{"formula": "Sr2VN3 (strontium vanadium nitride)", "sg": "No. 64", "xc": "r2SCAN with spin–orbit coupling", "undoped thermopower S at 900 K with relaxation time inversely proportional to the DOS [uV/K]": -665}
{"formula": "hafnium triselenide(130) surface", "sg": "No. 63", "case": "Se termination above Se and HfSe, from the bulk band edges", "xc": "r2SCAN+rVV10", "surface electron affinity χ [eV]": 4.97}
{"formula": "In5As2PSO2", "sg": "Pmm2", "xc": "r2SCAN", "volume per atom [Å³/atom]": 25.8}
{"formula": "CoSbS2", "sg": "No. 166", "xc": "r2SCAN", "unsigned quadrupole coupling constant (QCC) of Sb [MHz]": 303, "highest zero-field quadrupole resonance frequency of the Sb nuclei [MHz]": 91.0, "main component Vzz of the EFG tensor at S [×10²¹ V/m²]": 4.04, "ηQ(S)": 0.00, "unsigned quadrupole coupling constant (QCC) of S [MHz]": 6.78, "highest zero-field quadrupole resonance frequency of the S nuclei [MHz]": 3.39}
{"formula": "Hf-Ti-Ni-Ir compound HfTiNiIr", "sg": "No. 216", "xc": "r2SCAN", "minimum hafnium–iridium bond distance d_min [angstrom]": 2.72, "minimum hafnium–nickel bond distance d_min [angstrom]": 2.72, "minimum titanium–nickel bond distance d_min [angstrom]": 2.72}
{"formula": "Ba3Sn2O5S2", "sg": "No. 139", "xc": "r2SCAN+rVV10", "electron DOS mass [m_0]": 0.25, "hole DOS mass [m_0]": 4.88, "minimum energy separation to the next conduction band for states near the CBM [eV]": 2.11, "effective electron mass mn* in the direction of lowest mass [m_0]": 0.18, "maximum directional electron effective mass [m_0]": 0.30, "energy separation between the CBM and the opposite-spin conduction band edge [eV]": 0.00}
{"formula": "Li4RhGeO6", "sg": "No. 5", "xc": "r2SCAN", "E_hull [meV per atom]": 2, "atomisation energy per atom [eV per atom]": 4.58, "crystallographic density Dx [g/cm^3]": 4.76}
{"formula": "Mo2S2SeTe", "sg": "Cm", "case": "sheet, 2 layers", "xc": "HSE06+D3", "energy of cleavage [J/m2]": 0.37}
{"formula": "Sr-Au-Sn compound SrAuSn4", "sg": "No. 63", "xc": "r2SCAN", "minimum gold–tin bond distance d_min [angstrom]": 2.77, "minimum Sn–Sn interatomic distance [angstrom]": 3.15, "minimum strontium–tin bond distance d_min [angstrom]": 3.45}
{"formula": "NaCl-type holmium bismuthide", "case": "free carriers (electrons)", "xc": "HSE06", "absolute Seebeck coefficient S(T = 600 K) at doping level N = 1e+18 cm⁻³ [uV/K]": -10, "absolute Seebeck coefficient S(T = 600 K) at doping level N = 1e+19 cm⁻³ [uV/K]": -10, "absolute Seebeck coefficient S(T = 600 K) at doping level N = 1e+20 cm⁻³ [uV/K]": -11, "absolute Seebeck coefficient S(T = 600 K) at doping level N = 1e+21 cm⁻³ [uV/K]": -17}
{"formula": "BaMg2ZnSe4 (barium magnesium zinc selenide)", "sg": "No. 63", "xc": "r2SCAN+rVV10", "main component Vzz of the EFG tensor at Ba [×10²¹ V/m²]": 0.31, "ηQ(Ba)": 0.49, "unsigned quadrupole coupling constant (QCC) of Ba [MHz]": 1.76, "highest zero-field quadrupole resonance frequency of the Ba nuclei [MHz]": 0.914, "main component Vzz of the EFG tensor at Mg [×10²¹ V/m²]": 0.80, "ηQ(Mg)": 0.22}
{"formula": "MnGeS3", "sg": "P21/c", "xc": "r2SCAN+rVV10", "mdh* [m_0]": 3.2, "effective valence band density of states (300 K) [per cm³]": 1.4e+20, "energy separation to the next valence band of the same spin [eV]": 0.00}
{"formula": "La2Au3ZnGa4", "sg": "P-4m2", "xc": "r2SCAN", "modulus of rigidity [GPa]": 37.5, "modulus of elasticity [GPa]": 99.7, "Poisson ratio (ν)": 0.33, "crystallographic density Dx [g/cm^3]": 9.81, "bulk modulus [GPa]": 97.1, "universal elastic anisotropy (AU)": 0.57}
{"formula": "CsIF6", "sg": "R-3", "xc": "PBEsol", "theoretical direct band gap [eV]": 4.095}
{"formula": "LaIrGe (lanthanum iridium germanide)", "sg": "No. 109", "case": "(112)-oriented surface, Ge termination above La", "xc": "r2SCAN", "E_vac − EF [eV]": 3.70}
{"formula": "Sr2LaCu3O6", "sg": "P4/mmm", "xc": "HSE06", "theoretical bandgap energy [eV]": 2.37}
{"formula": "Li2Ba2UO6", "sg": "R-3m", "xc": "r2SCAN", "theoretical bandgap energy [eV]": 2.49}
{"formula": "CaCuAl4Ge2 (calcium copper aluminum germanide)", "sg": "No. 166", "xc": "PBEsol", "volume per atom [Å³/atom]": 19.0}
{"formula": "BaMgZnS3 (barium magnesium zinc sulfide)", "sg": "No. 31", "xc": "r2SCAN", "formation energy [eV per atom]": -1.57}
{"formula": "LaAgAl2Si", "sg": "I4mm", "xc": "r2SCAN", "main component Vzz of the EFG tensor at La [×10²¹ V/m²]": 5.29, "ηQ(La)": 0.00, "unsigned quadrupole coupling constant (QCC) of La [MHz]": 26.3, "highest zero-field quadrupole resonance frequency of the La nuclei [MHz]": 5.64, "main component Vzz of the EFG tensor at Ag [×10²¹ V/m²]": -0.41, "ηQ(Ag)": 0.00}
{"formula": "C5H6CdCl3N3O2", "sg": "No. 15", "xc": "r2SCAN+rVV10", "minimum cadmium–chlorine bond distance d_min [angstrom]": 2.50}
{"formula": "SrNi2O6 (strontium nickel oxide)", "sg": "No. 162", "case": "cell parameters taken from SrPt2O6", "xc": "HSE12", "theoretical bandgap energy [eV]": 0.00}
{"formula": "Zr6NiP2", "sg": "P-62m", "xc": "r2SCAN", "average QTAIM charge of Zr [e]": 0.99, "average QTAIM charge of Ni [e]": -2.01, "average QTAIM charge of P [e]": -1.97}
{"formula": "amorphous Al65Zr27Hf8 oxynitride with 45% N", "xc": "r2SCAN", "remark": "a learned potential made the glass", "dielectric constant κ (static)": 14.0}
{"formula": "Zr-Rh compound ZrRh2", "sg": "No. 12", "xc": "r2SCAN", "interband imaginary permittivity ε″ at 3 eV": 22, "interband imaginary permittivity ε″ at 5 eV": 14}
{"formula": "Mg5ZnS2Te4", "sg": "No. 156", "case": "-1.2% equibiaxial strain in (0001)", "xc": "HSE06", "lowest q = 0 optical phonon frequency ν_opt (minus sign if imaginary) [cm^-1]": 23.98}
{"formula": "strontium zirconium selenide(010) surface", "sg": "No. 62", "case": "t_film = 5.9 Å", "xc": "HISS", "theoretical direct band gap [eV]": 2.664}
{"formula": "Hf3Ga", "sg": "Cmcm", "xc": "r2SCAN", "CIELAB lightness L*": 79, "a* (CIELAB colour)": -5, "CIE 1976 b* coordinate": 7, "metric chroma C*ab": 8}
{"formula": "GdRu2SiC", "sg": "No. 63", "case": "Co at infinite dilution", "xc": "r2SCAN", "remark": "it replaces Ru; with a chemical potential of -0.44 eV for the replaced atom", "heat of solution ΔH_sol from the pure element [eV]": -0.02}
{"formula": "Zr-Ni-Sn compound Zr6NiSn2", "sg": "No. 189", "xc": "r2SCAN", "theoretical bandgap energy [eV]": 0.00}
{"formula": "Ba-Co-Sn compound BaCo4Sn6", "sg": "No. 121", "xc": "r2SCAN", "T_Curie [K]": 98, "molecular-field ordering temperature [K]": 112, "Curie–Weiss temperature [K]": 112, "magnon bandwidth [meV]": 184}
{"formula": "C26H32N4O8Zn", "sg": "No. 2", "case": "free carriers (electrons)", "xc": "r2SCAN with spin–orbit coupling", "largest ratio of power factor to scattering time at 300 K [×10¹⁰ W/(m K² s)]": 6.7, "largest ratio of power factor to scattering time at 600 K [×10¹⁰ W/(m K² s)]": 9.0, "largest ratio of power factor to scattering time at 900 K [×10¹⁰ W/(m K² s)]": 9.1}